DFT results

Compound & Space group & Method & Result \\
\hline
CoO5PoSr & C2/c & r²SCAN+U & mean Bader effective charge Q_B of Sr 1.67 e; mean Bader effective charge Q_B of Co 1.41 e; mean Bader effective charge Q_B of Po 2.97 e; mean Bader effective charge Q_B of O -1.21 e \\
Ti2TaP2 & P4/mbm & r2SCAN meta-GGA & mean Bader effective charge Q_B of Ti 1.32 e; mean Bader effective charge Q_B of Ta 0.54 e; mean Bader effective charge Q_B of P -1.59 e \\
At2Fe & Ibam & r²SCAN+rVV10 & mean Bader effective charge Q_B of Fe 0.73 e; mean Bader effective charge Q_B of At -0.37 e \\
Ca2O6PuRb3 & C2/m & r²SCAN+U & mean Bader effective charge Q_B of Rb 0.81 e; mean Bader effective charge Q_B of Ca 1.56 e; mean Bader effective charge Q_B of Pu 2.51 e; mean Bader effective charge Q_B of O -1.34 e \\
Ac2P6Sr3U & C2/m & r²SCAN+rVV10 & mean Bader effective charge Q_B of Sr 1.44 e; mean Bader effective charge Q_B of Ac 1.85 e; mean Bader effective charge Q_B of U 1.86 e; mean Bader effective charge Q_B of P -1.65 e \\
Br6CeCs2In & Pmmn & r²SCAN+U & mean Bader effective charge Q_B of Cs 0.89 e; mean Bader effective charge Q_B of Ce 1.96 e; mean Bader effective charge Q_B of In 0.76 e; mean Bader effective charge Q_B of Br -0.75 e \\
Pd4Cu3In & I4/mmm & r2SCAN meta-GGA & mean Bader effective charge Q_B of Pd -0.36 e; mean Bader effective charge Q_B of Cu 0.21 e; mean Bader effective charge Q_B of In 0.78 e \\
C23H16S & P-1 & r²SCAN+rVV10 & mean Bader effective charge Q_B of C -0.04 e; mean Bader effective charge Q_B of H 0.05 e; mean Bader effective charge Q_B of S 0.19 e \\
Ni2PtY2 & Immm & r2SCAN meta-GGA & mean Bader effective charge Q_B of Y 1.62 e; mean Bader effective charge Q_B of Ni -0.79 e; mean Bader effective charge Q_B of Pt -1.67 e \\
CuFeNi6 & P-6m2 & r2SCAN meta-GGA & mean Bader effective charge Q_B of Fe 0.49 e; mean Bader effective charge Q_B of Ni -0.09 e; mean Bader effective charge Q_B of Cu 0.06 e \\
Br6Rb3Ti & P21/c & r²SCAN+U+rVV10 & mean Bader effective charge Q_B of Rb 0.85 e; mean Bader effective charge Q_B of Ti 1.83 e; mean Bader effective charge Q_B of Br -0.73 e \\
Ag2Cl8KNp & P-1 & r²SCAN+U & mean Bader effective charge Q_B of K 0.90 e; mean Bader effective charge Q_B of Ag 0.72 e; mean Bader effective charge Q_B of Np 2.36 e; mean Bader effective charge Q_B of Cl -0.59 e \\
Ag2La3Mg7 & R-3m & r2SCAN meta-GGA & mean Bader effective charge Q_B of La 0.92 e; mean Bader effective charge Q_B of Mg 0.41 e; mean Bader effective charge Q_B of Ag -2.83 e \\
orthorhombic F3Sm & - & r2SCAN meta-GGA & mean Bader effective charge Q_B of Sm 2.42 e; mean Bader effective charge Q_B of F -0.81 e \\
MgZrNiIr & F-43m & r2SCAN meta-GGA & mean Bader effective charge Q_B of Mg 1.59 e; mean Bader effective charge Q_B of Zr 1.64 e; mean Bader effective charge Q_B of Ni -0.87 e; mean Bader effective charge Q_B of Ir -2.36 e \\
Cl6CsRb2Tl3 & C2/m & r²SCAN+rVV10 & mean Bader effective charge Q_B of Cs 0.85 e; mean Bader effective charge Q_B of Rb 0.85 e; mean Bader effective charge Q_B of Tl 0.73 e; mean Bader effective charge Q_B of Cl -0.79 e \\
EuKPS4 & Pnma & r²SCAN+rVV10 & mean Bader effective charge Q_B of K 0.85 e; mean Bader effective charge Q_B of Eu 1.52 e; mean Bader effective charge Q_B of P 1.58 e; mean Bader effective charge Q_B of S -0.99 e \\
B2 CoSc & - & r2SCAN meta-GGA & mean Bader effective charge Q_B of Sc 1.42 e; mean Bader effective charge Q_B of Co -1.42 e \\
CoH6La & R-3m & r2SCAN meta-GGA & mean Bader effective charge Q_B of La 2.01 e; mean Bader effective charge Q_B of Co 0.36 e; mean Bader effective charge Q_B of H -0.39 e \\
BaIn2Ni2 & P4/nmm & r2SCAN meta-GGA & mean Bader effective charge Q_B of Ba 1.21 e; mean Bader effective charge Q_B of Ni -0.57 e; mean Bader effective charge Q_B of In -0.04 e \\
MnRh3S4 & P-43m & r2SCAN meta-GGA & mean Bader effective charge Q_B of Mn 0.89 e; mean Bader effective charge Q_B of Rh 0.30 e; mean Bader effective charge Q_B of S -0.45 e \\
FeGaS7Tb3 & P63 & r2SCAN meta-GGA & mean Bader effective charge Q_B of Tb 1.98 e; mean Bader effective charge Q_B of Fe 1.07 e; mean Bader effective charge Q_B of Ga 1.32 e; mean Bader effective charge Q_B of S -1.19 e \\
Pt5ZnBi & P4/mmm & r2SCAN meta-GGA & mean Bader effective charge Q_B of Pt -0.33 e; mean Bader effective charge Q_B of Zn 0.83 e; mean Bader effective charge Q_B of Bi 0.79 e \\
Ta6Ru5Rh & C2/m & r2SCAN meta-GGA & mean Bader effective charge Q_B of Ta 1.16 e; mean Bader effective charge Q_B of Ru -1.16 e; mean Bader effective charge Q_B of Rh -1.19 e \\